Simulation summary

According to r²SCAN+rVV10 with HSE06 band edges, trigonal MgCl2 (0001) contacted by hexagonal Tc (0001) (remark: this method failed a lab check: a barrier's change between two metals on one substrate) has an electron injection barrier of 1.76 eV and a hole injection barrier of 5.25 eV.

According to r²SCAN+rVV10 with HSE06 band edges, trigonal CaMg2Bi2 (0001) contacted by hexagonal La (0001) (remark: this method failed a lab check: a barrier's change between two metals on one substrate) has an electron injection barrier of 0.406 eV.

At the r²SCAN+rVV10 with HSE06 band edges level, hexagonal MoSe2 (0001) contacted by cubic LaMg2 (111) (remark: this method failed a lab check: a barrier's change between two metals on one substrate) shows an electron injection barrier of 0.45 eV and a hole injection barrier of 0.95 eV.

According to r²SCAN, the interface between TiSi(111) and Si(001) (remark: an idealized interface; this method failed its lab check) has a barrier height for electrons (ΦB,n) of 0.38 eV and a hole Schottky barrier height of 0.40 eV.

At the r²SCAN+rVV10 with HSE06 band edges level, the interface between Co (0001) and Li2SiO3 (100) shows an electron injection barrier of 3.44 eV.

At the r²SCAN with HSE06 band edges level, GaAs (001) with a Rh2Si overlayer (remark: this method failed a lab check: a barrier's change between two contacts on one III–V crystal; this method failed a lab check: a barrier's change between two nitrides or other such compounds on Si or Ge) shows an electron injection barrier of 0.77 eV and a hole injection barrier of 0.46 eV.

At the r²SCAN+rVV10 with HSE06 band edges level, trirutile MgSb2O6 (001) contacted by hexagonal TiB2 (10-12) (remark: this method failed a lab check: a barrier's change between two metals on one substrate) shows an electron injection barrier of -0.0498 eV and a hole injection barrier of 3.32 eV.

According to r²SCAN+rVV10 with HSE06 band edges, tetragonal Ba4As2O (001) contacted by tetragonal Nb5Si3 (100) (remark: this method failed a lab check: a barrier's change between two metals on one substrate) has an electron injection barrier of 0.58 eV and a hole injection barrier of 0.55 eV.

According to r²SCAN+rVV10 with HSE06 band edges, the interface between W (110) and GaN (11−20) has an electron injection barrier of 1.06 eV. Experiment gives W on GaN a Schottky barrier for electrons of 0.68 eV (298 K, recessed anode on AlGaN/GaN diode, metal contacts GaN channel sidewall, I-V).

At the r²SCAN+rVV10 with HSE06 band edges level, P63/mmc Nb2GaC(0001) on P-3m1 Ge2Sb2Te5(0001) (remark: this method failed a lab check: a barrier's change between two metals on one substrate) shows an electron injection barrier of 0.35 eV and a hole injection barrier of -0.02 eV.

At the r²SCAN+rVV10 with HSE06 band edges level, tetragonal CuAlSe2 (101) contacted by tetragonal WSi2 (101) (remark: this method failed a lab check: a barrier's change between two metals on one substrate) shows an electron injection barrier of 1.14 eV and a hole injection barrier of 1.17 eV.

At the r²SCAN with HSE06 band edges level, NiAs on ZnS(001) (remark: this method failed a lab check: a barrier's change between two contacts on one III–V crystal; this method failed a lab check: a barrier's change between two nitrides or other such compounds on Si or Ge) shows an electron injection barrier of 1.78 eV and a hole injection barrier of 1.58 eV.

At the r²SCAN+rVV10 with HSE06 band edges level, hexagonal ZnO (11-20) contacted by α-Pt2Si (112) (remark: this method failed a lab check: a barrier's change between two metals on one substrate) shows an electron injection barrier of 0.348 eV and a hole injection barrier of 2.17 eV.

According to r²SCAN+rVV10 with HSE06 band edges, monolayer WSe2 on RhTe2 (remark: this method failed a lab check: a barrier's change between two contacts, against spectra) has an electron injection barrier of 1.261 eV and a hole injection barrier of 0.489 eV.

At the r²SCAN with HSE06 band edges level, Nb4N5 on AlGaN2(000-1) (remark: this method failed its lab check) shows an electron injection barrier of 2.05 eV and a hole injection barrier of 2.13 eV.

At the r²SCAN+rVV10 with HSE06 band edges level, the interface between Mo (110) and Y2SiO5 (−111) shows an electron injection barrier of 2.41 eV.

At the r²SCAN with HSE06 band edges level, O-terminated diamond (111) with a Ti2N overlayer (remark: this method failed its lab check) shows an electron injection barrier of 3.16 eV and a hole injection barrier of 2.14 eV.

At the r²SCAN with HSE06 band edges level, VRh on AlN(000-1) (remark: this method failed its lab check) shows an electron injection barrier of 2.11 eV and a hole injection barrier of 3.50 eV.

At the r²SCAN with HSE06 band edges level, NbGe2 on InP(110) (remark: this method failed a lab check: a barrier's change between two contacts on one III–V crystal; this method failed a lab check: a barrier's change between two nitrides or other such compounds on Si or Ge) shows an electron injection barrier of 0.27 eV and a hole injection barrier of 1.07 eV.

At the r²SCAN+rVV10 with HSE06 band edges level, rhombohedral CuGaO2 (11-20) contacted by body-centered tetragonal In (101) (remark: this method failed a lab check: a barrier's change between two metals on one substrate) shows an electron injection barrier of 0.826 eV and a hole injection barrier of 1.61 eV.

At the r²SCAN+rVV10 with HSE06 band edges level, rhombohedral SrCN2 (01-12) contacted by fcc Ag (100), coincidence cell 2 (remark: this method failed a lab check: a barrier's change between two metals on one substrate) shows an electron injection barrier of 2.26 eV and a hole injection barrier of 2.15 eV.

According to r²SCAN with HSE06 band edges, 4H-SiC (000-1) with an Os overlayer (remark: this method failed its lab check) has an electron injection barrier of 1.08 eV and a hole injection barrier of 2.05 eV.

According to r²SCAN+rVV10 with HSE06 band edges, cubic CsCl (110) contacted by C40 NbGe2 (10-10) (remark: this method failed a lab check: a barrier's change between two metals on one substrate) has an electron injection barrier of 2.22 eV and a hole injection barrier of 4.36 eV.

According to r²SCAN+rVV10 with HSE06 band edges, cubic AlAs (110) contacted by cubic Pd3Sn (110) (remark: this method failed a lab check: a barrier's change between two metals on one substrate) has an electron injection barrier of 1.23 eV and a hole injection barrier of 0.746 eV.